DFT results

intermetallic Co2Ag2CuNi (space group No. 12)
functional: PET-OMat-S (machine-learned potential)
unit cell volume: 320.5 Å³
number of atoms in the cell: 24

GeSi4S6 (space group No. 216)
functional: r2SCAN
unit cell volume (Z = 4): 1091 Å³
volume per atom: 24.80 Å³

MgCoAl4O8 (magnesium cobalt aluminum oxide) (space group No. 216)
functional: r2SCAN
unit cell volume (56 atoms): 529.3 Å³

zinc selenide (space group No. 194)
functional: SevenNet-l3i5 (machine-learned potential)
unit cell volume (4 atoms): 77.56 Å³
volume per atom: 19.39 Å³

niobium pentoxide (space group No. 141)
functional: r2SCAN
unit cell volume (Z = 4): 387.2 Å³
volume per atom: 13.83 Å³

intermetallic Ta8Ru3Zn (space group No. 123)
functional: BEEF-vdW
unit cell volume: 202.3 Å³
number of atoms in the cell: 12
volume per atom: 16.86 Å³

Mg2SbN3 (space group No. 15)
functional: AM05
unit cell volume (Z = 4): 313.6 Å³
volume per atom: 13.06 Å³

intermetallic Mn5Ni2Zn2Ga (space group No. 12)
functional: r2SCAN
unit cell volume (20 atoms): 269.8 Å³

Tl2AgNp3S8 (thallium silver neptunium sulfide) (space group No. 8)
functional: r²SCAN+rVV10
unit cell volume: 790.7 Å³
number of atoms in the cell: 28
volume per atom: 28.24 Å³

YInSe2 (yttrium indium selenide) (space group No. 166)
functional: r²SCAN+rVV10
unit cell volume (hexagonal axes, Z = 3): 336.2 Å³
volume per atom: 28.02 Å³

Hf2ZrOs4Ir2Al2Si (space group No. 164)
functional: r2SCAN
unit cell volume: 183.4 Å³
number of atoms in the cell: 12

HfTiSi2 (hafnium titanium silicide) (space group No. 65)
functional: PBEsol
unit cell volume: 125.4 Å³
number of formula units Z: 2

CaMg3O4 (space group Cmmm)
functional: MACE-MPA-0 (machine-learned potential)
unit cell volume: 172.3 Å³
number of atoms in the cell: 16
volume per atom: 10.77 Å³

Ta5Ge3 (space group I4/mcm)
functional: r2SCAN
unit cell volume (32 atoms): 527.0 Å³

Li3ScNi2 (space group Pm)
functional: r2SCAN
unit cell volume (Z = 4): 375.1 Å³

intermetallic Ta5W (space group No. 123)
functional: HISS
unit cell volume (6 atoms): 106.0 Å³

AcZnPO (space group No. 129)
functional: PBEsol
unit cell volume (Z = 2): 149.7 Å³

Lu2YSc3O9 (lutetium yttrium scandium oxide) (space group No. 156)
functional: PET-MAD-S 1.6 (machine-learned potential)
unit cell volume (Z = 1): 179.7 Å³
volume per atom: 11.98 Å³

bismuth indate (space group No. 148)
functional: r2SCAN
unit cell volume (hexagonal axes): 429.9 Å³
number of formula units Z: 6

lead hafnate (space group No. 99)
functional: SevenNet-0 (machine-learned potential)
unit cell volume: 72.77 Å³
number of formula units Z: 1

KGaSnSeS3 (space group P1)
functional: HSE06
unit cell volume (Z = 1): 207.4 Å³

Ag2P2O7 (space group No. 12)
functional: PBEsol
unit cell volume (22 atoms): 279.7 Å³
volume per atom: 12.71 Å³

Lu2CuBeO5 (space group P4/nmm)
functional: PBE
unit cell volume (18 atoms): 212.8 Å³

SrLaSi4 (strontium lanthanum silicide) (space group No. 119)
functional: LDA
unit cell volume: 254.0 Å³
number of atoms in the cell: 12